DFT results

- MnFeSi (P-62m): r2SCAN meta-GGA Mn atomic magnetic moment μ(Mn) 3.16 μ_B, Fe atomic magnetic moment μ(Fe) 2.02 μ_B
- Ca2Zn4S2TeSe3 (C2): GGA-PBEsol (remark: without LO-TO splitting) highest optical phonon frequency at Γ 295 cm⁻¹
- WO3 (Pbcm), tungsten vacancy: r²SCAN with HSE06 band edges (remark: The perfect crystal gains by a distortion that a defect or a carrier set off in the larger supercell, so it is probably unstable at 0 K, and these numbers are for the undistorted form) ε(-1/-2) − Ev 1.62 eV, Ec − ε(-1/-2) 1.13 eV, ε(-2/-6) − Ev 2.06 eV, Ec − ε(-2/-6) 0.70 eV
- AlTe (R3m): r²SCAN+rVV10 and r²SCAN Froehlich coupling parameter of the electron polaron 0.288, conduction-band polaron binding energy 10 meV, electron-polaron mass m_pol 0.37 m_0, valence-band Fröhlich constant 0.350, hole polaron stabilization energy 13 meV, polaron mass for holes 0.42 m_0
- HfZrTiTe6 (P312): PBEsol+DMFT max. long-lived d moment (PM state) 0.123 μ_B, max. instantaneous d moment 1.527 μ_B, effective mass enhancement 1.076
- Hf4SbAs2P (P-6m2): r²SCAN+D3(BJ)+SOC D(E) averaged from about 0.4 eV below to about 0.4 eV above EF 0.280 states/eV per atom
- Au2MgCa (P4/mmm): PET-MAD-S 1.6 (machine-learned potential) formation energy -0.70 eV/atom
- (11-20) NaTb(SO4)2·H2O surface (P3121), 2 O (out of 3 O) termination above O2H2 and NaS2O4, from the bulk band edges: r2SCAN meta-GGA (remark: 4f levels left out) E_vac − E_CBM 1.27 eV
- PtPd4Mn (P2/m): r2SCAN meta-GGA Mn-site μ_spin magnitude (incl. SOC) 4.13 μ_B
- InVO8Se2 (Pm), conduction-band electrons: r²SCAN + SOC thermoelectric power at 900 K and a carrier density of 1e+18 cm⁻³ -772 μV K⁻¹, thermoelectric power at 900 K and a carrier density of 1e+19 cm⁻³ -573 μV K⁻¹, thermoelectric power at 900 K and a carrier density of 1e+20 cm⁻³ -374 μV K⁻¹, thermoelectric power at 900 K and a carrier density of 1e+21 cm⁻³ -167 μV K⁻¹
- FeCa2N2 (C2/m): r²SCAN + SOC MAE density 0.38 MJ/m³, MCA energy 0.19 meV per magnetic atom
- Sc7C2Cl10 (C2/m): r2SCAN meta-GGA B0 36 GPa
- (001) Pt2YMg4 surface (P42/mnm), 4.4 Å thin film: HSE06 hybrid DFT calculated VBM–CBM gap 0.00 eV
- Ga5In3Se5S3 (P3m1), under 2 GPa: SCAN calculated smallest direct gap 1.131 eV
- Zr6N (P-31m): PET-MAD-S 1.6 (machine-learned potential) frequency of the lowest Γ-point optical mode (negative values denote imaginary frequencies) 109.0 cm⁻¹
- Co3Ge5Si (C2/m), (110) surface: r2SCAN meta-GGA electron work function 4.54 eV
- Au2Cs3F (Cmcm): r²SCAN shifted to the HSE06 gap calculated E_onset − Eg 0.15 eV, direct absorption onset at α = 10 μm⁻¹ 3.11 eV, 589 nm absorption coefficient due to k-conserving transitions 0.00 per μm, ideal solar conversion efficiency of a 0.5 micron thick PV cell without phonon-assisted absorption 8.1 %
- Na2KSbBr6 (R3): r²SCAN+rVV10 E_hull 35 meV/atom, E_coh per atom 2.85 eV/atom, ρ_calc 3.53 g cm⁻³, formation energy with SOC -1.357 eV/atom
- ZnPtNb (P-6m2): GGA-PBEsol C13 98.66 GPa, C33 423.1 GPa, C44 67.11 GPa, direction-averaged Drude plasma frequency 5.334 eV, ωp (basal plane) 4.064 eV, c-axis Drude plasma frequency 7.233 eV
- Bi2AsS2 (C2/m), neutral sulfur vacancy, Wyckoff 4i, x = 0.33, y = 0, z = 0.42, sulfur-rich growth: r²SCAN+rVV10 E_f (unrelaxed) 2.02 eV, ΔM_tot 0.0 μ_B
- Sn4Ni4La3 (Immm): r2SCAN meta-GGA La 5d PDOS at EF (states/eV/La atom) 0.79, La 4f PDOS at EF (states/eV/La atom) 0.076, Ni 3d PDOS at EF (states/eV/Ni atom) 0.72, Sn 5s PDOS at EF (states/eV/Sn atom) 0.020, Sn 5p PDOS at EF (states/eV/Sn atom) 0.52
- RbNaHg2I6 (R3): r²SCAN+rVV10 V/N 42.8 Å^3/atom
- CmHAt2 (P63/mmc): HSE06 hybrid DFT calculated monolayer band gap 3.60 eV
- Im-3m Nb (110) deposited on Ia-3 Lu2O3 (110): r²SCAN+rVV10 with HSE06 band edges (remark: this method failed a lab check: a barrier's change between two metals on one substrate) n-type barrier height 1.42 eV, p-type barrier height 4.30 eV
- ZnPt5Mn2 (Pbam): r2SCAN meta-GGA shear modulus G 82 GPa, E-modulus 216 GPa
- γ-BiB3O6, chlorine at the oxygen position, site 4e, (x, y, z) = (0.23, 0.58, 0.94), μ limit with the lowest defect E_form: r²SCAN with HSE06 band edges (remark: further charges may be stable) formation energy ΔEf with the Fermi level at the center of the bandgap 1.71 eV
- UCsH2Cl8 (P-1): HSE06 hybrid DFT calculated smallest direct band-gap energy Eg,dir 3.81 eV
- Ba2CuP2O8 (C2/m): r2SCAN meta-GGA band gap pressure coefficient 12.8 meV/GPa, calculated V(dE_g/dV) -0.84 eV, calculated rate of change of the minimum vertical gap with the natural logarithm of volume -0.90 eV, relative change in magnetic moment per unit volumetric strain, (dM/M)/(dV/V) 0.05, bulk modulus (K) 65.7 GPa
- Hf3Se5Te (R3): r²SCAN+D3(BJ) CBM effective mass 0.47 m_0
- Pd2TlSe3 (P-3m1): r2SCAN meta-GGA average QTAIM charge of Tl 0.56 e, average QTAIM charge of Pd 0.17 e, average QTAIM charge of Se -0.30 e
- Ga5Ta6 (P63/mmc): r2SCAN meta-GGA average QTAIM charge of Ta 0.59 e, average QTAIM charge of Ga -0.70 e
- Zr2CrMnCo2 (Cmcm), +3% biaxial strain in the (100) plane: DFT-LDA calculated VBM–CBM gap 0.00 eV